compound & space group & case & method & computed lowest direct band-gap energy E_dir [eV] \\
\hline
ordered In0.5Ga0.25Al0.25P & P3m1 & at p = 8 GPa & PBEsol+SOC & 0.868 \\
Sb2SnSe5 & P1 & biaxial ε∥ = -2.4%, (001) plane & HISS & 2.486 \\
HfSSe & P3m1 & -3% biaxial strain in the (0001) plane & HSE12s & 2.167 \\
Cd2HgS2Se & P1 & - & PBEsol0 & 2.124 \\
Na2KPO4 & I-42m & - & r2SCAN0+SOC & 7.489 \\
YSc2Ga2N5 & R-3m & - & r²SCAN & 1.970 \\
SrPbWMoO8 & I-4 & - & LDA & 3.481 \\
LaVO4 & Pban & - & DD-r2SCANH & 4.625 \\